Q: What does PBE+D3(BJ) give for S1 Se1 Zr1 (space group P3m1, #156)?
A: The volume of the conventional unit cell (3 atoms) is 69.25 Å³.

Q: What does DFT (r2SCAN) give for Hf3B2 (space group P4/mbm)?
A: The unit cell volume is 145.4 Å³ and the number of atoms in the cell is 10.

Task: estimate the r2SCAN+rVV10 result for As1 Cs1 Te1 (space group I4̄, #82).
Answer: volume of the conventional unit cell (Z = 8) 1121 Å³

Task: estimate the r2SCAN+rVV10 result for Cd30TiSe32 (space group P-43m).
Answer: unit cell volume 1783 Å³ and number of formula units Z 1